{"compound": "cubic Mn2HfAl", "space_group": "Fm-3m, No. 225", "method": "r2SCAN", "energy above hull [meV/atom]": 107, "cohesive energy [eV/atom]": 4.30, "states at Fermi level [per eV per atom]": 0.80, "unenhanced Sommerfeld coefficient [mJ/(mol K²)]": 7.52, "density [g/cm³]": 8.43, "formation energy with spin-orbit coupling [eV/atom]": -0.198}
{"compound": "Pd2CuZn", "space_group": "P4/mmm", "method": "r2SCAN", "energy above hull [meV/atom]": 15, "cohesive energy [eV/atom]": 3.80, "states at Fermi level [per eV per atom]": 0.18, "unenhanced Sommerfeld coefficient [mJ/(mol K²)]": 1.68, "density [g/cm³]": 10.5}
{"compound": "orthorhombic Ni5CuZn2", "space_group": "Pbam, No. 55", "method": "r2SCAN", "energy above hull [meV/atom]": 32, "cohesive energy [eV/atom]": 3.86, "states at Fermi level [per eV per atom]": 0.70, "unenhanced Sommerfeld coefficient [mJ/(mol K²)]": 13.28, "density [g/cm³]": 9.09}
{"compound": "orthorhombic W2Co", "space_group": "Fmmm, No. 69", "method": "r2SCAN", "lowest optical phonon at the zone centre (negative if imaginary) [cm⁻¹]": 99.00, "mean linear thermal expansion coefficient at 300 K [10⁻⁶/K]": 6.021, "mean Grüneisen parameter at 300 K": 1.932, "heat capacity at constant pressure at 300 K [J/(mol K)]": 72.36, "entropy at 298.15 K [J/(mol K)]": 97.68}